Sr<sub>5</sub>Bi<sub>3</sub>O (I4/mcm, #140) / HSE06 / calculated direct gap E<sub>g</sub>^dir 0.13 eV
Zn<sub>2</sub>Fe<sub>2</sub>OTe<sub>3</sub> (P-4m2, #115) / HSE06 / calculated direct gap E<sub>g</sub>^dir 1.61 eV
HgNp<sub>2</sub>I<sub>6</sub> (P-31m, #162) / r2SCAN+rVV10 / calculated direct gap E<sub>g</sub>^dir 1.42 eV / calculated E<sub>g</sub> (with SOC) 1.48 eV
NaTlO2 (R-3m) / HSE06 / calculated direct gap E<sub>g</sub>^dir 1.94 eV / calculated E<sub>g</sub> (with SOC) 1.80 eV / calculated smallest direct gap including spin–orbit coupling (SOC) 1.90 eV